[r2SCAN] potassium americium tungsten oxide (KAmW2O8) in C2/m, no. 12: hull distance = 0.0 meV per atom, cohesive energy = 6.12 eV atom⁻¹, ρ_calc = 7.76 g/cc, formation energy with SOC = -2.642 eV atom⁻¹
[r2SCAN] Sr3Ag2Au9 intermetallic in Immm, no. 71: Sr-4d N(EF) per eV per Sr atom = 0.28, Ag-4d N(EF) per eV per Ag atom = 0.035, Au-5d N(EF) per eV per Au atom = 0.051
[HSE06+BSE] Li4Cl3Br in Pm-3m, -1.2% biaxial strain in the (001) plane: Eb^exc of the direct-exciton ground state = 0.670 eV, E_opt (first bright exciton) = 6.665 eV, n(589 nm) with excitonic effects = 1.902
[r2SCAN] Ti3Co4Cu in R-3m: rigidity modulus = 80.2 GPa, E-modulus = 207 GPa, Poisson's ratio = 0.29, ρ_calc = 7.35 g/cc, bulk modulus of elasticity = 167 GPa, universal anisotropic index = 0.23
[r2SCAN+rVV10] rubidium sodium zirconium telluride (Rb2Na2ZrTe4) in C222, no. 21: minimum Zr–Te interatomic distance = 2.76 angstrom, minimum Na–Te interatomic distance = 3.01 angstrom, minimum Rb–Te interatomic distance = 3.90 angstrom
[r2SCAN with HSE06 band edges] PbPt/amorphous ZrO2 (remark: a learned potential made the glass; doubtful): φBp = 3.67 eV
[r2SCAN+U+rVV10] molybdenum pentafluoride in Pbcm, no. 57: Mo root mean square displacement (1D RMSD) at 0 K = 0.044 angstrom, F root mean square displacement (1D RMSD) at 0 K = 0.077 angstrom
[r2SCAN+rVV10] amorphous Si51Ca31P18 oxide (remark: a learned potential made the glass): density d = 2.59 g/cc
[SevenNet-0 (machine-learned potential)] cesium tin lead antimonide (Cs4Sn3PbSb4) in P3m1, no. 156, -2.4% biaxial strain in (10-10), no Poisson relaxation (remark: without LO-TO splitting): highest Γ-point phonon frequency = 136 cm^-1
[r2SCAN] LiBaSn in P63/mmc: magnetic moment = 0.26 μ_B/atom
[r2SCAN + SOC] Sc5Mg2Co2Pd intermetallic in P4/mbm, no. 127: Co orbital moment for magnetization along the a axis = 0.033 μ_B
[SOGGA] scandium selenide (Sc2Se) in P6_3/mmc, no. 194, (10-10)-oriented surface, 9.2 Å thin film: work function Φ = 2.92 eV
[r2SCAN+rVV10] neon in Fm-3m, no. 225: Ne 2p orbital occupancy per atom = 6.0, centroid of the occupied Ne 2p PDOS (E_VBM = 0) = -0.48 eV
[r2SCAN] PdAu5Ga4 intermetallic in C2/m, no. 12: unscreened free-carrier plasma energy ħω_p = 5.86 eV, minimum unscreened plasma energy over polarizations = 5.29 eV, energy of the lowest plasmon mode = 10.63 eV, plasmonic FOM (−Re ε/Im ε) at 633 nm = 0.89, percentage of solar radiation absorbed by an opaque slab = 27 %, VLT (10 nm film) = 28 %
[r2SCAN+rVV10 with HSE06 band edges] Zn4TeSe3 in R3m, interstitial H, in the growth that favours it most: defect formation energy E^f for a mid-gap Fermi level = 2.35 eV
[r2SCAN] Ta3W intermetallic in Immm, no. 71: rigidity modulus = 80 GPa, E-modulus = 215 GPa